First-principles data

| Compound | Symmetry | Functional | Result |
|---|---|---|---|
| CdO<sub>6</sub>Zn<sub>5</sub> | Cm, no. 8 | PET-MAD-S 1.6 (machine-learned potential) | volume of the unit cell (24 atoms) 299.0 Å³ |
| Si<sub>6</sub>TaW<sub>2</sub> | C2/m, no. 12 | r²SCAN | unit cell volume 247.6 Å³; number of formula units Z 2 |